C₂₂H₃₀N₁₂O₈Zn (P1̄) by r2SCAN+rVV10 -> calculated minimum direct band gap 3.60 eV
amorphous Al70Mg30 oxide by r2SCAN+rVV10 (remark: a learned potential made the glass; this method failed its lab check; its conductivities tend to be low) -> κ_AF at 300 K 1.52 W/m-K, heat diffusivity at 300 K 0.610 mm²/s
MnAlGe₂ (Cmcm) by r2SCAN -> net magnetization 0.00 μB per atom
Sr₂ZnTe₂F₂ (P4̄m2), +1.2% (100) biaxial strain by LDA -> average volume per atom 23.0 Å³/atom
Cs₂U₂SnTe₆ (C2/m) by r2SCAN+rVV10 -> distance between the nearest uranium and tellurium atoms 3.06 Å, distance between the nearest tin and tellurium atoms 3.18 Å, distance between the nearest cesium and tellurium atoms 3.81 Å
SrNi(SeO4)2 (R-3) by r2SCAN+U -> specific heat at constant volume at 298 K 0.511 J/g·K
BaNi₂In₈O₁₅ (Cmc2₁) by r2SCAN+U -> Ba 5p orbital occupancy per atom 5.9, barycentre of the filled part of the Ba 5p band referenced to the valence band edge E_v -11.08 eV, Ni 3d orbital occupancy per atom 8.2, barycentre of the filled part of the Ni 3d band referenced to the valence band edge E_v -2.42 eV, In 5s orbital occupancy per atom 0.6, barycentre of the filled part of the In 5s band referenced to the valence band edge E_v -4.82 eV
CoTiTeO6 (P-31c), at 300 K by r2SCAN+U -> lattice thermal conductivity (κ_l) along [100] 7.0 W/m-K, κ_L along b 7.0 W/m-K, κ_L along c 5.7 W/m-K